crystal  symmetry  theory  result
Ca2TiNbO6  P21/c, no. 14  r2SCAN+rVV10  cell volume 232.4 Å³; number of atoms in the cell 20
diamond (C)  -  DFT (LDA)  cell volume (8 atoms) 44.06 Å³
SmCuO2  R-3m, no. 166  DFT-r2SCAN  cell volume (hexagonal axes) 197.6 Å³; number of formula units Z 3; volume per atom 16.47 Å³
DyPt2In  P63/mmc, no. 194  DFT-PBE  cell volume 164.5 Å³; number of atoms in the cell 8
Ca2N  R-3m  optB88-vdW  cell volume (hexagonal axes, Z = 3) 209.9 Å³; volume per atom 23.32 Å³
AlN  P63/mmc, no. 194  r2SCAN+rVV10  cell volume 61.05 Å³; number of atoms in the cell 4
LaYIr2Al  C2  DFT-r2SCAN  cell volume 212.5 Å³; number of formula units Z 2
TiVCo2As2  P-4m2  DFT-r2SCAN  cell volume 84.96 Å³; number of formula units Z 1
Ca4GeP  P4/mmm, no. 123  DFT (LDA)  cell volume 159.5 Å³; number of formula units Z 1
YAl2BP4  Imm2, no. 44  DFT-PBEsol  cell volume 314.5 Å³; number of atoms in the cell 16
Fe3Al2Si3  P-1, no. 2  DFT-r2SCAN  cell volume (Z = 2) 191.4 Å³
TaSbO5  Cc, no. 9  DFT-PBE  cell volume (28 atoms) 342.8 Å³
LiTlSr2O4  P2/m, no. 10  DFT-r2SCAN  cell volume 118.1 Å³; number of formula units Z 1
NbNiB2  Pnma, no. 62  DFT-r2SCAN  cell volume (16 atoms) 153.0 Å³
Pd2AsTe  P21/c, no. 14  DFT-PBEsol  cell volume (16 atoms) 303.8 Å³; volume per atom 18.99 Å³
Ti2Ni8IrPtAl4  P4/mmm, no. 123  DFT-PBEsol  cell volume (16 atoms) 192.5 Å³
NaLi2AlF6  P42/n, no. 86  PBE0  cell volume (Z = 4) 396.0 Å³; volume per atom 9.900 Å³
La3YIn4O12  Pm, no. 6  SevenNet-0 (machine-learned potential)  cell volume (Z = 1) 284.4 Å³
Cd6S4SeTe  P3m1  DFT-r2SCAN  cell volume (Z = 1) 329.4 Å³
Na6Pt2O  Fm-3m  DFT-r2SCAN  cell volume 732.6 Å³; number of formula units Z 4
AlB2-type TaB2  -  DFT-HSE06  cell volume 27.20 Å³; number of formula units Z 1
YbNi2Ge2  I4/mmm, no. 139  r2SCAN+rVV10  cell volume 156.6 Å³; number of atoms in the cell 10
Sr3ZrTi2O9  P-3m1, no. 164  PET-OMAD-S (machine-learned potential)  cell volume (Z = 1) 187.5 Å³
Gd3MgO  Pm-3m, no. 221  DFT-r2SCAN  cell volume 116.6 Å³; number of atoms in the cell 5; volume per atom 23.33 Å³
BaIn4  I4/mmm, no. 139  PET-MAD-S 1.6 (machine-learned potential)  cell volume (Z = 2) 300.7 Å³; volume per atom 30.07 Å³
L12 YPd3  Pm-3m, no. 221  PET-OMAD-S (machine-learned potential)  cell volume (4 atoms) 66.71 Å³
CoFeTeO6  P42nm, no. 102  r2SCAN+U  cell volume 191.2 Å³; number of atoms in the cell 18; volume per atom 10.62 Å³
ordered CaS0.5Se0.5  P4/mmm, no. 123  DFT-PBEsol  cell volume (4 atoms) 95.28 Å³; volume per atom 23.82 Å³
ZnGeN2  P-6m2, no. 187  PBE+D3(BJ)  cell volume 51.83 Å³; number of atoms in the cell 4
HfTaNbIr  F-43m, no. 216  DFT (LDA)  cell volume 264.0 Å³; number of formula units Z 4; volume per atom 16.50 Å³
AgIn  R-3m, no. 166  PET-OMat-S (machine-learned potential)  cell volume (hexagonal axes) 128.6 Å³; number of atoms in the cell 6
Ni7Ge  Fm-3m  r2SCAN+rVV10  cell volume 342.3 Å³; number of atoms in the cell 32; volume per atom 10.70 Å³